{"formula": "rhombohedral Cs6ZnCl8", "sg": "R-3", "xc": "r2SCAN+rVV10", "theoretical VBM–CBM gap [eV]": 5.0}
{"formula": "Ruddlesden-Popper Sr2HfO4", "sg": "I4/mmm", "case": "interstitial H", "xc": "DD-RSH-CAM", "remark": "The perfect crystal gains by a distortion that a defect or a carrier set off in another calculation, so it is probably unstable at 0 K, and these numbers are for the undistorted form", "(+1/-1) thermodynamic transition level above the valence band edge [eV]": 4.26, "(+1/-1) thermodynamic transition level below the conduction band edge [eV]": 2.45}
{"formula": "tetragonal Ti4MnCo3", "sg": "P4/mmm", "xc": "DFT (r2SCAN)", "remark": "metallic, and in good metals electrons carry most of the heat", "bulk-to-shear modulus ratio": 1.93, "longitudinal sound velocity [km s⁻¹]": 6.54, "transverse acoustic velocity [km s⁻¹]": 3.62, "average elastic wave velocity v_m [km s⁻¹]": 4.03, "Debye temperature (Θ_D) [K]": 508, "amorphous limit of the lattice thermal conductivity [W/(m K)]": 1.4}
{"formula": "Cc Cu2SnS3(010) on F-43m AlP(110)", "xc": "r2SCAN+rVV10", "ideal work of separation (W_sep) [J/m²]": 1.92, "shortest distance across the interface [angstrom]": 2.25, "interface dipole [eV]": 0.33}